Simulation summary

r²SCAN+rVV10 shifted to the HSE06 gap predicts that cubic Rb2LiAmBr6 (Fm-3m) has a direct absorption coefficient at 589 nm of 0.00 per μm and a η_max of an ideal 0.5 μm thick solar cell (direct transitions only) of 7.9 %.
r²SCAN + SOC predicts that triclinic C14H13N3O4S2 (P-1) has a spin splitting of the valence band of 0.00 meV, a spin-splitting parameter α of the valence band of 0.00 eV Å, a magnitude of the conduction-band spin splitting of 0.00 meV and a conduction-band spin-splitting coefficient α of 0.00 eV Å.
r2SCAN meta-GGA gives orthorhombic Sc3Hf2Cu3 (Immm) a D(EF) with spin-orbit interaction of 0.91 per eV per atom and an atomization energy per atom with SOC of 4.62 eV per atom.
r2SCAN meta-GGA gives hexagonal Co2SbTe (P-6m2) (remark: metallic, and in good metals electrons carry most of the heat) a B/G ratio of 1.69, a P-wave velocity VP of 4.32 km s⁻¹, a vt of 2.49 km s⁻¹, an average sound speed v_avg of 2.76 km s⁻¹, a θD of 312 K and a κL,min of 0.75 W/(m K).
r²SCAN shifted to the HSE06 gap predicts that monoclinic Zn2PaNpO8 (C2/m) has a calculated absorption onset relative to the band gap of 0.14 eV, an optical absorption edge at 10 μm⁻¹ (direct transitions only) of 3.63 eV, a direct absorption coefficient at 589 nm of 0.00 per μm and a η_max of an ideal 0.5 μm thick solar cell (direct transitions only) of 8.6 %.
r2SCAN meta-GGA gives LaScMgGe2 (I-4m2) a density of states at the Fermi level of 0.29 per eV per atom.
r²SCAN+U and HSE06 gives triclinic La3Mo2O10 (P1) a max. longitudinal piezo coefficient e of 1.08 C/m², a longitudinal d_max of 8.7 pC/N, a maximum shear piezoelectric charge constant of 14.7 pC/N, a magnitude of the hydrostatic piezoelectric strain constant of 5.6 pC/N, a maximum longitudinal piezoelectric voltage coefficient of 31.5 mV m/N and a highest electromechanical coupling constant K² (thickness mode) of 2.8 %.
SevenNet-0 (machine-learned potential) predicts that orthorhombic Rb2AgCl (Cmcm) has an enthalpy of formation of -1.0 eV per atom.
r2SCAN meta-GGA predicts that melt-quenched amorphous Si-Ge-B-O (cation ratio Si:Ge:B = 88:7:5) (remark: a learned potential made the glass) has a static dielectric constant of 4.059.
r²SCAN+U gives 2H-AgCoO2 a Froehlich coupling parameter of the electron polaron of 0.359, a binding energy of the electron polaron of 18 meV, an e⁻ polaron eff. mass of 0.73 m_0, a Fröhlich electron-phonon coupling parameter for holes of 0.879, a binding energy E_pol of a hole polaron of 45 meV and a polaron mass for holes of 3.8 m_0.
r2SCAN meta-GGA predicts that monoclinic Ta2V4Ge3N3 (C2/c) has an unsigned on-site spin magnetic moment (V, w/ SOC) of 0.94 Bohr magnetons.
HSE06 hybrid DFT gives a neutral phosphorus monovacancy (next to 1 B) in trigonal Ga2BP3 (P3m1) (24-atom supercell, elemental reference states) (remark: doubtful: it includes the strain energy of another functional's geometry) an E_f of 3.3 eV.